HSE06 + spin-orbit coupling run on AuAgS in P21/m finished: undoped thermopower S at 600 K with relaxation time inversely proportional to the DOS = -591 uV/K, undoped thermopower S at 900 K with relaxation time inversely proportional to the DOS = -417 uV/K
HSE06 + spin-orbit coupling run on Cs2TeI6 in Fm-3m finished: undoped thermopower S at 900 K with relaxation time inversely proportional to the DOS = -885 uV/K
r2SCAN + spin-orbit coupling run on AuCoS2 in P63/mmc (remark: The undoped crystal's own electrons and holes change the coefficient by 10 μV/K or more up to 10¹⁹ per cm³ at 600 K and up to 10²⁰ at 900 K, and the second set's often at heavier doping and lower temperature too. Those values, of which some even have their sign reversed, hang on the gap, and on giving electrons and holes the same relaxation time. r2SCAN usually makes a gap too narrow. HSE06 gives these bands a gap of 1.17 eV) finished: undoped thermopower S at 300 K with relaxation time inversely proportional to the DOS = 128 uV/K
HSE06 + spin-orbit coupling run on Ga2CaAs2 in P63/mmc finished: undoped thermopower S at 600 K with relaxation time inversely proportional to the DOS = 334 uV/K, undoped thermopower S at 900 K with relaxation time inversely proportional to the DOS = 241 uV/K
r2SCAN + spin-orbit coupling run on rock-salt yttrium monobismuthide in Fm-3m (remark: The undoped crystal's own electrons and holes change the coefficient by 10 μV/K or more up to 10²¹ per cm³ at 300 K, up to 10²¹ at 600 K and up to 10²¹ at 900 K, and the second set's often at heavier doping and lower temperature too. Those values, of which some even have their sign reversed, hang on the overlap, and on giving electrons and holes the same relaxation time. r2SCAN can close a real gap. HSE06 gives these bands no gap) finished: undoped thermopower S at 300 K with relaxation time inversely proportional to the DOS = 0 uV/K, undoped thermopower S at 600 K with relaxation time inversely proportional to the DOS = 1 uV/K, undoped thermopower S at 900 K with relaxation time inversely proportional to the DOS = 1 uV/K
HSE06 + spin-orbit coupling run on Sn2Al2Sr3 in Immm finished: undoped thermopower S at 300 K with relaxation time inversely proportional to the DOS = -7 uV/K, undoped thermopower S at 900 K with relaxation time inversely proportional to the DOS = 3 uV/K
HSE06 + spin-orbit coupling run on PtYGe2 in Immm finished: undoped thermopower S at 300 K with relaxation time inversely proportional to the DOS = 0 uV/K, undoped thermopower S at 600 K with relaxation time inversely proportional to the DOS = 9 uV/K, undoped thermopower S at 900 K with relaxation time inversely proportional to the DOS = 17 uV/K
HSE06 + spin-orbit coupling run on InGaN2 in I-42d finished: undoped thermopower S at 900 K with relaxation time inversely proportional to the DOS = -803 uV/K
HSE06 + spin-orbit coupling run on calcium boride in Pm-3m finished: undoped thermopower S at 300 K with relaxation time inversely proportional to the DOS = -231 uV/K, undoped thermopower S at 600 K with relaxation time inversely proportional to the DOS = -152 uV/K, undoped thermopower S at 900 K with relaxation time inversely proportional to the DOS = -130 uV/K
HSE06 run on ZnNdAsO in P4/nmm finished: undoped thermopower S at 900 K with relaxation time inversely proportional to the DOS = -758 uV/K
r2SCAN + spin-orbit coupling run on ordered InSb0.5P0.5 in I-42d (remark: The undoped crystal's own electrons and holes change the coefficient by 10 μV/K or more up to 10¹⁸ per cm³ at 600 K and up to 10¹⁹ at 900 K, and the second set's often at heavier doping and lower temperature too. Those values, of which some even have their sign reversed, hang on the gap, and on giving electrons and holes the same relaxation time. r2SCAN usually makes a gap too narrow. HSE06 gives these bands a gap of 0.69 eV) finished: undoped thermopower S at 300 K with relaxation time inversely proportional to the DOS = -656 uV/K, undoped thermopower S at 600 K with relaxation time inversely proportional to the DOS = -312 uV/K, undoped thermopower S at 900 K with relaxation time inversely proportional to the DOS = -200 uV/K
r2SCAN + spin-orbit coupling run on BiTeI in P3m1 (remark: The undoped crystal's own electrons and holes change the coefficient by 10 μV/K or more up to 10¹⁹ per cm³ at 600 K and up to 10¹⁹ at 900 K, and the second set's often at heavier doping and lower temperature too. Those values, of which some even have their sign reversed, hang on the gap, and on giving electrons and holes the same relaxation time. r2SCAN usually makes a gap too narrow. HSE06 gives these bands a gap of 0.44 eV) finished: undoped thermopower S at 300 K with relaxation time inversely proportional to the DOS = -324 uV/K, undoped thermopower S at 600 K with relaxation time inversely proportional to the DOS = -230 uV/K, undoped thermopower S at 900 K with relaxation time inversely proportional to the DOS = -182 uV/K
HSE06 + spin-orbit coupling run on Zn2MgAs2 in P-3m1 finished: undoped thermopower S at 300 K with relaxation time inversely proportional to the DOS = -703 uV/K, undoped thermopower S at 600 K with relaxation time inversely proportional to the DOS = -421 uV/K, undoped thermopower S at 900 K with relaxation time inversely proportional to the DOS = -307 uV/K
HSE06 + spin-orbit coupling run on Cu3TlSe2 in C2/m finished: undoped thermopower S at 300 K with relaxation time inversely proportional to the DOS = -633 uV/K, undoped thermopower S at 600 K with relaxation time inversely proportional to the DOS = -342 uV/K, undoped thermopower S at 900 K with relaxation time inversely proportional to the DOS = -240 uV/K
HSE06 + spin-orbit coupling run on Ag2BaGeSe2S2 in C2 finished: undoped thermopower S at 600 K with relaxation time inversely proportional to the DOS = -100 uV/K, undoped thermopower S at 900 K with relaxation time inversely proportional to the DOS = 25 uV/K
HSE06 + spin-orbit coupling run on GaAlSb2 in R3m finished: undoped thermopower S at 600 K with relaxation time inversely proportional to the DOS = -670 uV/K, undoped thermopower S at 900 K with relaxation time inversely proportional to the DOS = -439 uV/K